Simulation summary

[r2SCAN] LaNiAuSn2 (P4/nmm): zz component of the La electric-field-gradient tensor in its principal axis system = 2.01 ×10²¹ V/m², magnitude of the La quadrupole coupling constant = 10.0 MHz, maximum lanthanum nuclear quadrupole resonance (NQR) frequency = 2.15 MHz, zz component of the Ni electric-field-gradient tensor in its principal axis system = -1.25 ×10²¹ V/m²
[r2SCAN] epsilon-O5PV (Cc): zz component of the V electric-field-gradient tensor in its principal axis system = 1.84 ×10²¹ V/m², vanadium electric field gradient (EFG) asymmetry parameter = 0.85, magnitude of the V quadrupole coupling constant = 2.31 MHz, maximum vanadium nuclear quadrupole resonance (NQR) frequency = 0.457 MHz, zz component of the P electric-field-gradient tensor in its principal axis system = -1.24 ×10²¹ V/m², phosphorus electric field gradient (EFG) asymmetry parameter = 0.87
[r2SCAN+U+rVV10] AsBrCl6Cu (P1): zz component of the Cu electric-field-gradient tensor in its principal axis system = -11.5 ×10²¹ V/m², copper electric field gradient (EFG) asymmetry parameter = 0.25, magnitude of the Cu quadrupole coupling constant = 60.9 MHz, maximum copper nuclear quadrupole resonance (NQR) frequency = 30.8 MHz, zz component of the As electric-field-gradient tensor in its principal axis system = -16.2 ×10²¹ V/m², arsenic electric field gradient (EFG) asymmetry parameter = 0.62
[r2SCAN] AlMg2Pt2 (C2/c): zz component of the Mg electric-field-gradient tensor in its principal axis system = 1.38 ×10²¹ V/m², magnesium electric field gradient (EFG) asymmetry parameter = 0.89, magnitude of the Mg quadrupole coupling constant = 6.64 MHz, maximum magnesium nuclear quadrupole resonance (NQR) frequency = 1.79 MHz, zz component of the Al electric-field-gradient tensor in its principal axis system = -4.13 ×10²¹ V/m², aluminum electric field gradient (EFG) asymmetry parameter = 0.43
[r2SCAN] LaTiRh2Al (I-4m2): zz component of the La electric-field-gradient tensor in its principal axis system = 4.61 ×10²¹ V/m², lanthanum electric field gradient (EFG) asymmetry parameter = 0.00, magnitude of the La quadrupole coupling constant = 22.9 MHz, maximum lanthanum nuclear quadrupole resonance (NQR) frequency = 4.92 MHz, zz component of the Ti electric-field-gradient tensor in its principal axis system = 2.34 ×10²¹ V/m², titanium electric field gradient (EFG) asymmetry parameter = 0.00
[r2SCAN] BO3S3Y3 (P-1): zz component of the B electric-field-gradient tensor in its principal axis system = 2.75 ×10²¹ V/m², boron electric field gradient (EFG) asymmetry parameter = 0.03, magnitude of the B quadrupole coupling constant = 2.70 MHz, maximum boron nuclear quadrupole resonance (NQR) frequency = 1.35 MHz
[r2SCAN] alpha-BiO5PbV: zz component of the V electric-field-gradient tensor in its principal axis system = -1.77 ×10²¹ V/m², vanadium electric field gradient (EFG) asymmetry parameter = 0.95, magnitude of the V quadrupole coupling constant = 2.22 MHz, maximum vanadium nuclear quadrupole resonance (NQR) frequency = 0.430 MHz
[r2SCAN+rVV10] Ce2KLiSe4 (Cmcm): zz component of the K electric-field-gradient tensor in its principal axis system = 0.74 ×10²¹ V/m², potassium electric field gradient (EFG) asymmetry parameter = 0.01, magnitude of the K quadrupole coupling constant = 1.07 MHz, maximum potassium nuclear quadrupole resonance (NQR) frequency = 0.536 MHz, zz component of the Li electric-field-gradient tensor in its principal axis system = -0.054 ×10²¹ V/m², lithium electric field gradient (EFG) asymmetry parameter = 0.51
[r2SCAN] Al2O6SrTi (C2/c): zz component of the Sr electric-field-gradient tensor in its principal axis system = 8.72 ×10²¹ V/m², strontium electric field gradient (EFG) asymmetry parameter = 0.37, magnitude of the Sr quadrupole coupling constant = 64.3 MHz, maximum strontium nuclear quadrupole resonance (NQR) frequency = 10.6 MHz, zz component of the Al electric-field-gradient tensor in its principal axis system = 0.61 ×10²¹ V/m², aluminum electric field gradient (EFG) asymmetry parameter = 0.92
[r2SCAN] TaMnNiPt (Pmmm): zz component of the Ta electric-field-gradient tensor in its principal axis system = -3.96 ×10²¹ V/m², magnitude of the Ta quadrupole coupling constant = 303 MHz, maximum tantalum nuclear quadrupole resonance (NQR) frequency = 64.0 MHz, zz component of the Mn electric-field-gradient tensor in its principal axis system = -2.01 ×10²¹ V/m², manganese electric field gradient (EFG) asymmetry parameter = 0.91
[r2SCAN] OTeU (P4/nmm): zz component of the O electric-field-gradient tensor in its principal axis system = -0.09 ×10²¹ V/m², oxygen electric field gradient (EFG) asymmetry parameter = 0.00, magnitude of the O quadrupole coupling constant = 0.053 MHz, maximum oxygen nuclear quadrupole resonance (NQR) frequency = 0.016 MHz, zz component of the Te electric-field-gradient tensor in its principal axis system = -4.39 ×10²¹ V/m², tellurium electric field gradient (EFG) asymmetry parameter = 0.00
[r2SCAN+rVV10] O3SeTl2 (C2/m): zz component of the Se electric-field-gradient tensor in its principal axis system = -33.8 ×10²¹ V/m², selenium electric field gradient (EFG) asymmetry parameter = 0.08
[r2SCAN] CuMn2Pt3 (Pmmm): zz component of the Mn electric-field-gradient tensor in its principal axis system = -1.89 ×10²¹ V/m², manganese electric field gradient (EFG) asymmetry parameter = 0.30, magnitude of the Mn quadrupole coupling constant = 15.1 MHz, maximum manganese nuclear quadrupole resonance (NQR) frequency = 4.44 MHz, zz component of the Cu electric-field-gradient tensor in its principal axis system = 1.06 ×10²¹ V/m², copper electric field gradient (EFG) asymmetry parameter = 0.58
[r2SCAN] Ag2Ga10Sn (Fmmm): zz component of the Ag electric-field-gradient tensor in its principal axis system = -6.47 ×10²¹ V/m², silver electric field gradient (EFG) asymmetry parameter = 0.01, zz component of the Sn electric-field-gradient tensor in its principal axis system = -2.61 ×10²¹ V/m², tin electric field gradient (EFG) asymmetry parameter = 0.69
[r2SCAN] GaPd9Zr2 (P4/mmm): zz component of the Zr electric-field-gradient tensor in its principal axis system = 0.09 ×10²¹ V/m², zirconium electric field gradient (EFG) asymmetry parameter = 0.00, magnitude of the Zr quadrupole coupling constant = 0.396 MHz, maximum zirconium nuclear quadrupole resonance (NQR) frequency = 0.119 MHz, zz component of the Ga electric-field-gradient tensor in its principal axis system = -0.09 ×10²¹ V/m², gallium electric field gradient (EFG) asymmetry parameter = 0.00
[r2SCAN] BaIn2La2O7 (P42/mnm): zz component of the Ba electric-field-gradient tensor in its principal axis system = -12.8 ×10²¹ V/m², barium electric field gradient (EFG) asymmetry parameter = 0.42, magnitude of the Ba quadrupole coupling constant = 73.0 MHz, maximum barium nuclear quadrupole resonance (NQR) frequency = 37.6 MHz, zz component of the La electric-field-gradient tensor in its principal axis system = 9.12 ×10²¹ V/m², lanthanum electric field gradient (EFG) asymmetry parameter = 0.73
[r2SCAN] grandidierite Al3BMgO9Si: zz component of the Mg electric-field-gradient tensor in its principal axis system = 0.68 ×10²¹ V/m², magnesium electric field gradient (EFG) asymmetry parameter = 0.84, magnitude of the Mg quadrupole coupling constant = 3.29 MHz, maximum magnesium nuclear quadrupole resonance (NQR) frequency = 0.892 MHz, zz component of the Si electric-field-gradient tensor in its principal axis system = 0.75 ×10²¹ V/m², silicon electric field gradient (EFG) asymmetry parameter = 0.80
[r2SCAN+rVV10] CaSn4Te5 (Immm): zz component of the Ca electric-field-gradient tensor in its principal axis system = -0.187 ×10²¹ V/m², calcium electric field gradient (EFG) asymmetry parameter = 0.48, magnitude of the Ca quadrupole coupling constant = 0.185 MHz, maximum calcium nuclear quadrupole resonance (NQR) frequency = 0.039 MHz
[r2SCAN] F6PtSr (R-3): zz component of the Sr electric-field-gradient tensor in its principal axis system = -0.92 ×10²¹ V/m², strontium electric field gradient (EFG) asymmetry parameter = 0.00, magnitude of the Sr quadrupole coupling constant = 6.76 MHz, maximum strontium nuclear quadrupole resonance (NQR) frequency = 1.13 MHz, zz component of the F electric-field-gradient tensor in its principal axis system = 21.2 ×10²¹ V/m², fluorine electric field gradient (EFG) asymmetry parameter = 0.06
[r2SCAN] Fe17Gd2N3 (R-3m): zz component of the Gd electric-field-gradient tensor in its principal axis system = 12.7 ×10²¹ V/m², gadolinium electric field gradient (EFG) asymmetry parameter = 0.00, magnitude of the Gd quadrupole coupling constant = 390 MHz, maximum gadolinium nuclear quadrupole resonance (NQR) frequency = 195 MHz, zz component of the N electric-field-gradient tensor in its principal axis system = -1.94 ×10²¹ V/m², nitrogen electric field gradient (EFG) asymmetry parameter = 0.07
[r2SCAN+rVV10] C12H26Cl4N2O2Pt (P-1): zz component of the N electric-field-gradient tensor in its principal axis system = -3.28 ×10²¹ V/m², nitrogen electric field gradient (EFG) asymmetry parameter = 0.73, magnitude of the N quadrupole coupling constant = 1.62 MHz, maximum nitrogen nuclear quadrupole resonance (NQR) frequency = 1.51 MHz, zz component of the O electric-field-gradient tensor in its principal axis system = 15.7 ×10²¹ V/m², oxygen electric field gradient (EFG) asymmetry parameter = 0.41
[r2SCAN] HfTiPdAu (P4mm): zz component of the Hf electric-field-gradient tensor in its principal axis system = 8.27 ×10²¹ V/m², hafnium electric field gradient (EFG) asymmetry parameter = 0.00, magnitude of the Hf quadrupole coupling constant = 674 MHz, maximum hafnium nuclear quadrupole resonance (NQR) frequency = 144 MHz, zz component of the Ti electric-field-gradient tensor in its principal axis system = 1.74 ×10²¹ V/m², titanium electric field gradient (EFG) asymmetry parameter = 0.00
[r2SCAN] F4SnZn (C2/c): zz component of the Zn electric-field-gradient tensor in its principal axis system = -2.88 ×10²¹ V/m², zinc electric field gradient (EFG) asymmetry parameter = 0.37, magnitude of the Zn quadrupole coupling constant = 8.49 MHz, maximum zinc nuclear quadrupole resonance (NQR) frequency = 2.48 MHz, zz component of the Sn electric-field-gradient tensor in its principal axis system = -17.2 ×10²¹ V/m², tin electric field gradient (EFG) asymmetry parameter = 0.98
[r2SCAN+rVV10] La3NpRb3S8 (R-3m): zz component of the Rb electric-field-gradient tensor in its principal axis system = -4.88 ×10²¹ V/m², rubidium electric field gradient (EFG) asymmetry parameter = 0.20, magnitude of the Rb quadrupole coupling constant = 15.8 MHz, maximum rubidium nuclear quadrupole resonance (NQR) frequency = 7.93 MHz, zz component of the La electric-field-gradient tensor in its principal axis system = 8.12 ×10²¹ V/m², lanthanum electric field gradient (EFG) asymmetry parameter = 0.21